Computed values

Al2AgSc6 (No. 136) | r2SCAN | magnetic moment: 0.00 μB per formula unit
Sn2InCo3 (No. 191) | r2SCAN | magnetic moment: 0.00 μB per formula unit
CuCo5Ti6 (No. 71) | PBEsol | magnetic moment: 2.93 μB per formula unit
RbLiBeF4 (F-43m) | r2SCAN | magnetic moment: 0.00 μB per formula unit
Ta2MoCo8Ni (P3m1) | PBEsol (remark: another spin order may be lower) | magnetic moment: 3.93 μB per formula unit
SnWO4 (Pnna) | HSE06 | magnetic moment: 0.00 μB per formula unit
Sn2Os2Ho (No. 139) | PBEsol (remark: another spin order may be lower) | magnetic moment: 3.60 μB per formula unit
ZnZr5Sb2 (No. 140) | r2SCAN | magnetic moment: 0.00 μB per formula unit
Ga2SbP (No. 160) | r2SCAN | magnetic moment: 0.00 μB per formula unit
FeCo (R-3m) | r2SCAN (remark: doubtful: it relaxed to a cell whose proportions differ from the given one's by over 8%) | magnetic moment: 4.70 μB per formula unit
GaZn3NaSe5 (No. 19) | r2SCAN | magnetic moment: 0.00 μB per formula unit
VZnP2O7 (No. 14) | r2SCAN+U | magnetic moment: 0.00 μB per formula unit
InCe3K3Se8 (No. 166) | r2SCAN+rVV10 | magnetic moment: 2.00 μB per formula unit
MnNiSb2O8 (No. 65) | LDA (remark: another spin order may be lower) | magnetic moment: 4.93 μB per formula unit
V2MgF6 (No. 162) | r2SCAN+U | magnetic moment: 0.00 μB per formula unit
Sn2Ta (No. 70) | r2SCAN | magnetic moment: 0.00 μB per formula unit